r²SCAN+rVV10 predicts that tetragonal RbEuSb (P4/nmm) has an effective density of states for holes at T = 300 K of 6e+21 per cm³, a valence-band separation Ev1 − Ev2 within the VBM spin channel of 0.00 eV and an energy distance to the opposite-spin VBM of 1.08 eV.
r²SCAN+U predicts that triclinic LiCrV(PO4)2(OH)2 (P1) has an effective density of states for holes at T = 300 K of 2.2e+20 per cm³, a valence-band separation Ev1 − Ev2 within the VBM spin channel of 0.14 eV and an energy distance to the opposite-spin VBM of 1.00 eV.
r²SCAN+rVV10 predicts that orthorhombic RbCdPuTe3 (Cmcm) has an effective density of states for holes at T = 300 K of 6.9e+18 per cm³, a valence-band separation Ev1 − Ev2 within the VBM spin channel of 0.20 eV and an energy distance to the opposite-spin VBM of 0.65 eV.
r²SCAN+U gives monoclinic V3O5F (Pc) an effective density of states for holes at T = 300 K of 9.8e+20 per cm³, a valence-band separation Ev1 − Ev2 within the VBM spin channel of 0.00 eV and an energy distance to the opposite-spin VBM of 1.61 eV.
DFT-r2SCAN gives EuH2 (Pnma) an effective density of states for holes at T = 300 K of 4.1e+21 per cm³, a valence-band separation Ev1 − Ev2 within the VBM spin channel of 0.00 eV and an energy distance to the opposite-spin VBM of 2.87 eV.
r²SCAN+U predicts that Li2TlCrF6 (C2/c) has an effective density of states for holes at T = 300 K of 3e+20 per cm³, a valence-band separation Ev1 − Ev2 within the VBM spin channel of 0.00 eV and an energy distance to the opposite-spin VBM of 1.00 eV.
r²SCAN+U+rVV10 gives monoclinic CrH2Cl6 (C2/c) an effective density of states for holes at T = 300 K of 1.5e+20 per cm³, a valence-band separation Ev1 − Ev2 within the VBM spin channel of 0.06 eV and an energy distance to the opposite-spin VBM of 0.39 eV.
r²SCAN+U gives MnVF4 (Cmmm) an effective density of states for holes at T = 300 K of 1.4e+21 per cm³, a valence-band separation Ev1 − Ev2 within the VBM spin channel of 0.15 eV and an energy distance to the opposite-spin VBM of 2.07 eV.
DFT-r2SCAN gives tetragonal TlLaCu2F8 (I422) an effective density of states for holes at T = 300 K of 1e+21 per cm³, a valence-band separation Ev1 − Ev2 within the VBM spin channel of 0.36 eV and an energy distance to the opposite-spin VBM of 0.03 eV.
r²SCAN+U+rVV10 gives triclinic RbCoFe2Br8 (P1) an effective density of states for holes at T = 300 K of 5.6e+20 per cm³, a valence-band separation Ev1 − Ev2 within the VBM spin channel of 0.68 eV and an energy distance to the opposite-spin VBM of 0.40 eV.
DFT-r2SCAN gives triclinic BaCr10S16 (P-1) an effective density of states for holes at T = 300 K of 5.7e+20 per cm³, a valence-band separation Ev1 − Ev2 within the VBM spin channel of 0.01 eV and an energy distance to the opposite-spin VBM of 0.00 eV.
r²SCAN+rVV10 gives triclinic C9H12CuN4O6 (P-1) an effective density of states for holes at T = 300 K of 1e+21 per cm³, a valence-band separation Ev1 − Ev2 within the VBM spin channel of 0.00 eV and an energy distance to the opposite-spin VBM of 0.11 eV.
DFT-r2SCAN gives monoclinic Li3Y2NpSe6 (C2/m) an effective density of states for holes at T = 300 K of 8.5e+19 per cm³, a valence-band separation Ev1 − Ev2 within the VBM spin channel of 0.00 eV and an energy distance to the opposite-spin VBM of 1.09 eV.
r²SCAN+U predicts that monoclinic LiSr3MoO6 (C2/c) has an effective density of states for holes at T = 300 K of 5.6e+20 per cm³, a valence-band separation Ev1 − Ev2 within the VBM spin channel of 0.00 eV and an energy distance to the opposite-spin VBM of 1.60 eV.
r²SCAN+U+rVV10 gives triclinic RbK2TiCl6 (P1) an effective density of states for holes at T = 300 K of 7.9e+20 per cm³, a valence-band separation Ev1 − Ev2 within the VBM spin channel of 1.76 eV and an energy distance to the opposite-spin VBM of 1.80 eV.
DFT-r2SCAN predicts that triclinic Bi4(BO3)4(O2) (P-1) has an effective density of states for holes at T = 300 K of 4.6e+20 per cm³, a valence-band separation Ev1 − Ev2 within the VBM spin channel of 0.01 eV and an energy distance to the opposite-spin VBM of 0.01 eV.
r²SCAN+rVV10 predicts that trigonal Cs2LaNpS4 (P-3m1) has an effective density of states for holes at T = 300 K of 4.7e+19 per cm³, a valence-band separation Ev1 − Ev2 within the VBM spin channel of 0.22 eV and an energy distance to the opposite-spin VBM of 2.15 eV.
r²SCAN+U+rVV10 predicts that triclinic KTl2MnBr6 (P-1) has an effective density of states for holes at T = 300 K of 7.9e+19 per cm³, a valence-band separation Ev1 − Ev2 within the VBM spin channel of 0.09 eV and an energy distance to the opposite-spin VBM of 0.15 eV.
DFT-r2SCAN gives monoclinic Cs2RbOsO4 (C2) an effective density of states for holes at T = 300 K of 6.8e+20 per cm³, a valence-band separation Ev1 − Ev2 within the VBM spin channel of 1.65 eV and an energy distance to the opposite-spin VBM of 1.47 eV.
r²SCAN+U gives orthorhombic Cs2LiWF6 (Pmmn) an effective density of states for holes at T = 300 K of 1.1e+21 per cm³ and a valence-band separation Ev1 − Ev2 within the VBM spin channel of 0.00 eV.
r²SCAN+rVV10 gives tetragonal Rb2PuBr6 (P4/mnc) an effective density of states for holes at T = 300 K of 2.7e+20 per cm³, a valence-band separation Ev1 − Ev2 within the VBM spin channel of 0.00 eV and an energy distance to the opposite-spin VBM of 0.47 eV.
r²SCAN+U predicts that Mn2InTaO6 (R3) has an effective density of states for holes at T = 300 K of 1.7e+20 per cm³, a valence-band separation Ev1 − Ev2 within the VBM spin channel of 0.00 eV and an energy distance to the opposite-spin VBM of 0.18 eV.
r²SCAN+rVV10 predicts that triclinic NaCu2ZrCl8 (P-1) has an effective density of states for holes at T = 300 K of 2.3e+20 per cm³, a valence-band separation Ev1 − Ev2 within the VBM spin channel of 0.16 eV and an energy distance to the opposite-spin VBM of 0.46 eV.
DFT-r2SCAN gives tetragonal PrGdV2O8 (I-4m2) an effective density of states for holes at T = 300 K of 5.2e+20 per cm³, a valence-band separation Ev1 − Ev2 within the VBM spin channel of 0.00 eV and an energy distance to the opposite-spin VBM of 0.01 eV.